Calculated properties

| formula | space group | functional | result |
|---|---|---|---|
| Ru2SnTa | I4/mmm | r2SCAN meta-GGA | states at the Fermi level per eV per atom of its element (Ru 4d) 0.36; states at the Fermi level per eV per atom of its element (Ta 5d) 0.51; states at the Fermi level per eV per atom of its element (Sn 5s) 0.018; states at the Fermi level per eV per atom of its element (Sn 5p) 0.14 |
| Bi2La7N2Sb | I4/mmm | r2SCAN+rVV10 | states at the Fermi level per eV per atom of its element (La 5d) 1.08; states at the Fermi level per eV per atom of its element (La 4f) 0.14; states at the Fermi level per eV per atom of its element (Bi 6s) 0.006; states at the Fermi level per eV per atom of its element (Bi 6p) 0.12; states at the Fermi level per eV per atom of its element (Sb 5s) 0.009; states at the Fermi level per eV per atom of its element (Sb 5p) 0.15 |
| Cu4Ti3 | I4/mmm | r2SCAN meta-GGA | states at the Fermi level per eV per atom of its element (Ti 3d) 0.56; states at the Fermi level per eV per atom of its element (Cu 3d) 0.042 |
| BCTi2 | Cmcm | r2SCAN meta-GGA | states at the Fermi level per eV per atom of its element (Ti 3d) 0.58; states at the Fermi level per eV per atom of its element (B 2p) 0.090; states at the Fermi level per eV per atom of its element (C 2p) 0.13 |